DFT results

Al3SbBr6 [P63] was studied in r2SCAN+rVV10, where its conventional cell volume (Z = 6) equals 1987 Å³ and its volume per atom equals 33.11 Å³. Cd2PI [P3m1, trigonal] was studied in DFT-LDA, where its unit cell volume (Z = 1) equals 120.7 Å³. Within PET-OMAD-S+D3(BJ) (machine-learned potential), In2Ga2BAs5 [I-4m2, tetragonal] is found to have a cell volume of 441.0 Å³, a number of atoms in the cell of 20 and a volume per atom of 22.05 Å³. Within rev-vdW-DF2, AsTe2 [C2/m, monoclinic] is found to have a cell volume V (12 atoms) of 347.6 Å³. Within rSCAN, inverse perovskite Ti3InC is found to have a volume of the unit cell of 75.65 Å³ and a number of atoms in the cell of 5. NaLi3TiS4 [P-43m, cubic] was studied in DFT (PBEsol), where its volume of the conventional unit cell equals 202.0 Å³ and its number of atoms in the cell equals 9. Within PET-MAD-S 1.6+D3(BJ) (machine-learned potential), In5P4As [I-4m2] is found to have a conventional cell volume of 517.3 Å³ and a number of atoms in the cell of 20. BaCaS2 [R-3m] was studied in r2SCAN meta-GGA, where its cell volume V (hexagonal axes) equals 334.3 Å³ and its number of formula units Z equals 3. Within r2SCAN+rVV10, I-copper tungsten sulfide is found to have a unit cell volume of 294.3 Å³ and a number of atoms in the cell of 14. Within HSE06 hybrid DFT, Mg2Pb2SnS5 [R3m, rhombohedral] is found to have a unit cell volume (hexagonal axes, 30 atoms) of 676.3 Å³ and a volume per atom of 22.54 Å³. GdScGe2O7 [C2, monoclinic] was studied in r2SCAN meta-GGA, where its volume of the unit cell equals 291.5 Å³ and its number of atoms in the cell equals 22. Within PET-MAD-S 1.6 (machine-learned potential), TiMoSi2 [Pmn2_1, orthorhombic] (remark: doubtful: it relaxed to a cell whose proportions differ from the given one's by over 8%) is found to have a unit cell volume (8 atoms) of 114.4 Å³ and a volume per atom of 14.30 Å³. L12 FePt3 [Pm-3m] was studied in DFT (PBEsol) (remark: not the ground state), where its unit cell volume (Z = 1) equals 57.57 Å³ and its volume per atom equals 14.39 Å³. Within HSE06 hybrid DFT, Ca5Ga4Sn [P4/mmm, tetragonal] is found to have a cell volume V of 256.1 Å³, a number of formula units Z of 1 and a volume per atom of 25.61 Å³. AsP3 [Pm, monoclinic] was studied in r2SCAN+D3(BJ), where its cell volume V equals 80.24 Å³ and its number of formula units Z equals 1. Within DFT (PBEsol), Au3SiF7 [Cm, monoclinic] is found to have a unit-cell volume (Z = 2) of 397.6 Å³. Within DFT (PBEsol), SnGeAs2 [I-42d, tetragonal] is found to have a unit cell volume (16 atoms) of 383.2 Å³ and a volume per atom of 23.95 Å³. Ba2SrHf3O9 [Cmmm, orthorhombic] was studied in DFT (PBEsol), where its unit cell volume (30 atoms) equals 422.5 Å³. Within r2SCAN meta-GGA, K5Ba3Bi4Zr4O24 [P-43m, cubic] is found to have a cell volume of 584.0 Å³ and a number of atoms in the cell of 40. In2GaAlP4 [R3m, rhombohedral] was studied in DFT (PBEsol), where its unit cell volume (hexagonal axes) equals 546.3 Å³, its number of formula units Z equals 3 and its volume per atom equals 22.76 Å³. Nb2Si [P6_222, hexagonal] was studied in r2SCAN meta-GGA, where its unit cell volume equals 293.4 Å³, its number of formula units Z equals 6 and its volume per atom equals 16.30 Å³. Within HSE06 hybrid DFT, CuZnGaSe3 [Cm, monoclinic] is found to have a cell volume V of 270.5 Å³, a number of formula units Z of 2 and a volume per atom of 22.54 Å³. Within DFT (PBEsol), SnHg5Se3TeS2 [Cm, monoclinic] is found to have a unit-cell volume (Z = 2) of 558.8 Å³ and a volume per atom of 23.28 Å³. CaCu5-type lanthanum pentanickel was studied in PW91, where its volume of the unit cell (Z = 1) equals 85.78 Å³. Within rigid-ion Morse (force field), cuprite (cuprous oxide) is found to have a conventional cell volume of 77.88 Å³ and a number of atoms in the cell of 6. AlB2N2P [I-4m2, tetragonal] was studied in DFT-LDA, where its unit-cell volume equals 109.4 Å³ and its number of atoms in the cell equals 12. Within rSCAN, MgPt6Cu [Fm-3m, cubic] is found to have a unit cell volume (Z = 4) of 474.7 Å³. Within r2SCAN meta-GGA, LaPt3S4 [Pm-3n, cubic] is found to have a conventional cell volume (Z = 2) of 305.1 Å³ and a volume per atom of 19.07 Å³. Ti2NSb [R3m, rhombohedral] was studied in r2SCAN+SOC, where its volume of the unit cell (hexagonal axes, Z = 3) equals 173.7 Å³ and its volume per atom equals 14.48 Å³. Zr2SiAs3 [P-4m2, tetragonal] was studied in DFT (PBE), where its cell volume V (Z = 1) equals 112.1 Å³. α-PbO2-type germanium dioxide was studied in SG4, where its cell volume (12 atoms) equals 110.5 Å³ and its volume per atom equals 9.209 Å³. Within DFT (PBE), orthorhombic MnCoSi [Pnma, orthorhombic] is found to have a unit cell volume (Z = 4) of 143.0 Å³.